- (010) BiSr4Br5 surface [#12], t_film = 9.2 Å: HSE06 mean nearest-neighbor separation 3.050 Å, slab thickness between the outermost nuclei 8.030 Å, separation of the closest pair of atoms 2.938 Å
- AlRuMo4N2 [#187], lattice parameters set to Ti4RuAlN2 values: r2SCAN mean nearest-neighbor separation 2.258 Å, ⟨d⟩ from the Mo site to its 3 NNs 2.117 Å
- (11-20) Sc2PBi surface [#166], t_film = 7.6 Å: r2SCAN mean nearest-neighbor separation 2.665 Å, slab thickness between the outermost nuclei 6.619 Å, separation of the closest pair of atoms 2.565 Å
- Nb5Se4 [#87], +0.75% [001]/[100] shear strain: r2SCAN mean nearest-neighbor separation 2.639 Å, d_min(Nb–first shell) 2.612 Å, longest Nb bond length in the first coordination shell 2.889 Å
- TiMn2O6 [P-31m], (10-10) surface, 4.1 Å film: r2SCAN (remark: not the ground state) mean nearest-neighbor separation 1.820 Å, slab thickness between the outermost nuclei 2.837 Å, separation of the closest pair of atoms 1.800 Å
- Tl2SrBaI6 [#146], uniaxially strained by +4.5% along [0001], zero transverse strain: r2SCAN mean nearest-neighbor separation 3.395 Å, d_min(Tl–first shell) 3.567 Å, longest Tl bond length in the first coordination shell 3.623 Å
- TiLa3O4Cl5 [#62], ε_biax = -3% in the (100) plane, all other strains zero: HSE06 mean nearest-neighbor separation 2.381 Å, d_min(La–first shell) 2.220 Å, longest La bond length in the first coordination shell 2.262 Å
- AlPSiSe [#156], lattice parameters set to AlAsSiSe values: r2SCAN+D3(BJ) mean nearest-neighbor separation 2.380 Å, ⟨d⟩ from the P site to its 3 NNs 2.340 Å
- Sr2CdBi2 [Cmc21], on the lattice of Sr2CdSb2: HSE06 mean nearest-neighbor separation 3.088 Å, average distance from the Bi site to its first coordination shell 3.230 Å
- Zn5Hg2MgSe8 [#156], lattice parameters set to MgHg2Zn5S8 values: r2SCAN mean nearest-neighbor separation 2.371 Å, ⟨d⟩ from the Se site to its 4 NNs 2.411 Å
- (101) InRu2Y3 surface [#123], t_film = 9.8 Å: r2SCAN mean nearest-neighbor separation 2.830 Å, slab thickness between the outermost nuclei 8.712 Å, separation of the closest pair of atoms 2.676 Å
- Ga3Ru2 [#139], lattice parameters set to Ru2Al3 values: r2SCAN mean nearest-neighbor separation 2.558 Å, ⟨d⟩ from the Ga site to its 14 NNs 2.775 Å